First-principles data

Formula	Symmetry	Functional	Mean Bader charge (Ba) [e]
orthorhombic barium metal	No. 70	r²SCAN	0.00